Calculated properties

r²SCAN run on Co1 H6 Li1 Rb2 in P-3m1, no. 164, 300 K finished: median MFP of heat-carrying phonons = 17 nm, median velocity of the phonons responsible for heat conduction = 2.3 km s⁻¹, median phonon lifetime (heat-carrying modes) = 7.9 ps
r²SCAN+rVV10 run on As3 La1 Mg3 in R-3, no. 148, 300 K finished: median MFP of heat-carrying phonons = 59 nm, median velocity of the phonons responsible for heat conduction = 2.7 km s⁻¹, median phonon lifetime (heat-carrying modes) = 20 ps
r²SCAN run on O6 Sb1 Ti1 Y1 in P-31c, no. 163, 600 K finished: median MFP of heat-carrying phonons = 17 nm, median velocity of the phonons responsible for heat conduction = 3.2 km s⁻¹, median phonon lifetime (heat-carrying modes) = 4.7 ps
r²SCAN run on Gd3BiO7 in P-1, at 300 K finished: median MFP of heat-carrying phonons = 60 nm, median velocity of the phonons responsible for heat conduction = 2.8 km s⁻¹, median phonon lifetime (heat-carrying modes) = 16 ps
r²SCAN run on pyrite-type MgSe2 in Pa-3, at 300 K finished: median MFP of heat-carrying phonons = 38 nm, median velocity of the phonons responsible for heat conduction = 2.0 km s⁻¹, median phonon lifetime (heat-carrying modes) = 19 ps
r²SCAN run on Ca1 O6 V2 in C2/m, no. 12, 300 K finished: median MFP of heat-carrying phonons = 4.0 nm, median velocity of the phonons responsible for heat conduction = 3.2 km s⁻¹, median phonon lifetime (heat-carrying modes) = 1.4 ps
r²SCAN run on olivine-type Ca2GeO4, 300 K finished: median MFP of heat-carrying phonons = 48 nm, median velocity of the phonons responsible for heat conduction = 3.3 km s⁻¹, median phonon lifetime (heat-carrying modes) = 12 ps
r²SCAN run on Cu2 S4 Sn1 Zn1 in I-4, no. 82, 300 K finished: median MFP of heat-carrying phonons = 200 nm, median velocity of the phonons responsible for heat conduction = 2.6 km s⁻¹, median phonon lifetime (heat-carrying modes) = 80 ps